{"formula": "ordered Mg0.75Zn0.25O", "sg": "Cmmm", "case": "Zn vacancy (V_{Zn}), at the chemical potential limit most favorable to the defect", "xc": "r2SCAN with HSE06 band edges", "defect formation energy ΔHD,q (q = +2, EF = EV) [eV]": 3.89, "defect formation energy ΔHD,q (q = -1, EF = EV) [eV]": 4.81, "defect formation energy ΔHD,q (q = -2, EF = EV) [eV]": 6.17}
{"formula": "KAg2InF6", "sg": "P2_1/c", "xc": "r2SCAN shifted to the HSE06 gap", "principal refractive index at 589 nm (axis nearly normal to the ab plane)": 1.56, "refractive index along the b axis at 589 nm": 1.57, "refractive index at 589 nm in a direction 5° from the a axis": 1.57}
{"formula": "Sr5Zr3F22", "sg": "P2_12_12", "xc": "DFT (r2SCAN)", "energy separation between the two highest valence bands [eV]": 0.00}
{"formula": "BaAg2O4", "sg": "I4_1/a", "xc": "DFT (r2SCAN)", "Ag–O nearest-neighbor distance [angstrom]": 2.00, "Ba–O nearest-neighbor distance [angstrom]": 2.72}